Computed values

r2SCAN+rVV10 run on yttrium scandium indium selenide (YSc2In3Se6) (C2/m, #12) finished: rms displacement along one axis at 298 K (Y) = 0.103 Å, rms displacement along one axis at 298 K (Sc) = 0.102 Å, rms displacement along one axis at 298 K (In) = 0.194 Å, rms displacement along one axis at 298 K (Se) = 0.105 Å
r2SCAN with HSE06 band edges run on RuAl on AlGaAs2(001) (remark: this method failed a lab check: a barrier's change between two contacts on one III–V crystal; this method failed a lab check: a barrier's change between two nitrides or other such compounds on Si or Ge) finished: electron barrier = 1.08 eV, hole barrier = 0.66 eV
DFT (r2SCAN) run on La2Ge2S (R-3m) finished: formation energy = -1.42 eV/atom
DFT (r2SCAN) run on ClCsO3U (P21/m, #11) finished: rms displacement along one axis at 298 K (Cs) = 0.151 Å, rms displacement along one axis at 298 K (U) = 0.101 Å, rms displacement along one axis at 298 K (O) = 0.142 Å, rms displacement along one axis at 298 K (Cl) = 0.146 Å
DFT (LDA) run on Ge2Si2TaW (Amm2, #38) finished: density of states within about 0.2 eV of the Fermi level = 0.252 states/eV per atom
rev-vdW-DF2 run on lithium titanium bromide (Li2TiBr6) (P-31m, #162) finished: formation energy = -1.60 eV/atom
hybrid DFT (HSE06) run on SSe3Zr2 (C2/m, #12) finished: theoretical band gap = 1.08 eV
r2SCAN+SOC run on (0 0 1)-oriented STeW surface (F-43m, #216), 15.2 Å film finished: density of states within about 0.2 eV of the Fermi level = 0.581 states/eV per atom
hybrid DFT (HSE06) run on CCuK5O5 (Aem2, #39) finished: theoretical least direct gap = 2.69 eV, theoretical band gap with spin-orbit coupling = 2.63 eV
HSE06 + SOC run on CsB3H8 (Cmcm), electrons finished: Seebeck coefficient at 300 K (doping 1e+18 per cm³) = -543 μV/K, Seebeck coefficient at 300 K (doping 1e+19 per cm³) = -348 μV/K, Seebeck coefficient at 300 K (doping 1e+20 per cm³) = -182 μV/K, Seebeck coefficient at 300 K (doping 1e+21 per cm³) = -116 μV/K
DFT (r2SCAN) run on titanium niobium molybdenum carbide (Ti2Nb3MoC6) (C2/m, #12), (1 3 1) facet finished: work function = 3.73 eV
r2SCAN+rVV10 with HSE06 band edges run on Ba3S4SnTe (Cmcm, #63), Al_Sn center, in the growth that favours it most (remark: further charges may be stable) finished: formation energy with Fermi level at valence band top (charge +1) = 0.74 eV, formation energy with Fermi level at valence band top (charge 0) = 0.44 eV, formation energy with Fermi level at valence band top (charge -1) = 0.96 eV
r2SCAN+rVV10 run on C18H15ClN2O2 (P-1) finished: field gradient Vzz (Cl) = 35.6 ×10²¹ V/m², field gradient's asymmetry (Cl) = 0.11, quadrupole coupling size (Cl) = 70.3 MHz, highest NQR line (Cl) = 35.2 MHz
rev-vdW-DF2 run on Re4S4SeTe3 (R3m, #160), -0.5% biaxial strain in the (0001) plane finished: density of states within about 0.4 eV of the Fermi level = 0.149 states/eV per atom, energy relative to the unstrained cell = 0.611 meV/atom, mean in-plane stress, positive in tension = -0.899 GPa
r2SCAN+U run on sodium calcium plutonium fluoride (NaCaPuF6) (P3, #143) finished: formation energy = -3.95 eV/atom
DFT (r2SCAN) run on Mg9InSn2 (P4/mmm) finished: width of hyperbolic range = 0.00 eV, mean interband ε2 from 800 to 2500 nm = 31
DFT (r2SCAN) run on MgAg6Zn intermetallic (P4/mmm, #123) finished: nearest neighbours (Ag–Ag) = 2.85 Å, nearest neighbours (Ag–Zn) = 2.86 Å, nearest neighbours (Mg–Ag) = 2.89 Å
r2SCAN + SOC run on Sc2Se2S (C2/m), holes (remark: The undoped crystal's own electrons and holes change the coefficient by 10 μV/K or more up to 10¹⁸ per cm³ at 900 K, and the second set's often at heavier doping and lower temperature too. Those values hang on the gap, and on giving electrons and holes the same relaxation time. r2SCAN usually makes a gap too narrow. HSE06 gives these bands a gap of 1.41 eV) finished: Seebeck coefficient at 600 K (doping 1e+18 per cm³) = 550 μV/K, Seebeck coefficient at 600 K (doping 1e+19 per cm³) = 354 μV/K, Seebeck coefficient at 600 K (doping 1e+20 per cm³) = 173 μV/K, Seebeck coefficient at 600 K (doping 1e+21 per cm³) = 67 μV/K
r2SCAN+rVV10 run on C2O6Ti (P21/c, #14) finished: formation energy = -2.01 eV/atom
DFT (r2SCAN) run on FePd9Sn2 (P4/mmm) finished: resistivity times mean free path along worst axis = 21.3 ×10⁻¹⁶ Ω m², spin polarisation of current = 52 %
DFT (r2SCAN) run on CrNiRuAl intermetallic (F-43m, #216) finished: unscreened plasma energy of free electrons = 2.10 eV, lowest plasmon = 17.74 eV, sunlight absorbed by an opaque piece = 44 %, daylight through a 10 nm film = 19 %, mean interband ε2 from 800 to 2500 nm = 35
DFT (r2SCAN) run on cesium sodium aluminum fluoride (Cs2NaAlF6) (Fm-3m, #225) finished: theoretical smallest direct gap = 8.022 eV
DFT (r2SCAN) run on Y6RhSe3S2 (C2/m) finished: unscreened plasma energy of free electrons = 2.84 eV, least unscreened plasma energy over polarisations = 2.26 eV, lowest plasmon = 16.61 eV, plasmonic quality −ε1/ε2 at 633 nm = 0.13, sunlight absorbed by an opaque piece = 51 %, daylight through a 10 nm film = 59 %
DFT (r2SCAN) run on TiW intermetallic (P21/m, #11) finished: permittivity at 633 nm (ε1) = -0.15, permittivity at 633 nm (ε2) = 18